Ga3InAs4 [Cm] / DFT-PBE / unit cell volume (16 atoms) 402.3 Å³
Ni$_2$Sc$_5$Y [Cmcm] / DFT-r2SCAN / unit cell volume (Z = 4) 701.1 Å³ / volume per atom 21.91 Å³
AsCr$_2$Mn [I-4] / DFT-PBE / unit cell volume 413.4 Å³ / number of formula units Z 8
Ge$_4$Si$_7$Sn [P3m1] / DFT-r2SCAN / unit cell volume 264.1 Å³ / number of atoms in the cell 12 / volume per atom 22.01 Å³
Li2ZrTeO6 [R3] / DFT-r2SCAN / unit cell volume (hexagonal axes, 30 atoms) 320.7 Å³
CaPd$_2$Si$_2$ [I4/mmm] / MACE-MPA-0 (machine-learned potential) / unit cell volume (Z = 2) 177.1 Å³
Ag$_4$AuBi [C2] / DFT (LDA) / unit cell volume 215.7 Å³ / number of formula units Z 2
NiRh2InC [P4/mmm] / DFT-r2SCAN / unit cell volume 64.50 Å³ / number of atoms in the cell 5 / volume per atom 12.90 Å³
BeF$_3$Li [R-3c] / PBE0 / unit cell volume (hexagonal axes) 288.6 Å³ / number of formula units Z 6
Al$_3$O$_6$Y [C2/c] / DFT-r2SCAN / unit cell volume 426.4 Å³ / number of atoms in the cell 40
GeN$_2$Sn [R-3m] / MACE-MPA-0 (machine-learned potential) / unit cell volume (hexagonal axes) 161.9 Å³ / number of formula units Z 3
Ga$_5$Nb$_2$Zn [Cmmm] / PET-MAD-S 1.6 (machine-learned potential) / unit cell volume (16 atoms) 249.0 Å³ / volume per atom 15.56 Å³